{"formula": "ZnAl2O4 spinel", "sg": "Fd-3m", "case": "+2.4% uniaxial strain along [001]", "xc": "PET-OMat-S (machine-learned potential)", "mean phonon thermal conductivity κph at a temperature of 300 K [W/m-K]": 20.32, "basal-plane (⊥ c) lattice thermal conductivity at T = 300 K [W/m-K]": 20.72, "c-axis lattice thermal conductivity at 300 K [W/m-K]": 19.53, "directionally averaged lattice thermal conductivity at 300 K without isotope scattering [W/m-K]": 20.84, "measured": "unstrained ZnAl2O4 (Fd-3m): thermal conductivity 27.3 W/(m K) (ceramic, 97.0% dense, xenon flash)"}
{"formula": "zinc blende cadmium(II) telluride", "xc": "PET-OMat-S+D3(BJ) (machine-learned potential)", "mean phonon thermal conductivity κph at a temperature of 300 K [W/m-K]": 5.315, "directionally averaged lattice thermal conductivity at 300 K without isotope scattering [W/m-K]": 5.442, "measured": "thermal conductivity 6.28 W/(m K)"}
{"formula": "tetragonal ordered AlAs0.5P0.5", "sg": "P-4m2", "case": "(4,4) superlattice", "xc": "PBEsol", "mean phonon thermal conductivity κph at a temperature of 300 K [W/m-K]": 35.18, "basal-plane (⊥ c) lattice thermal conductivity at T = 300 K [W/m-K]": 41.09, "c-axis lattice thermal conductivity at 300 K [W/m-K]": 23.36, "directionally averaged lattice thermal conductivity at 300 K without isotope scattering [W/m-K]": 35.18}
{"formula": "antifluorite sodium monoxide", "xc": "PET-OMAD-S (machine-learned potential)", "mean phonon thermal conductivity κph at a temperature of 300 K [W/m-K]": 6.701, "directionally averaged lattice thermal conductivity at 300 K without isotope scattering [W/m-K]": 6.702}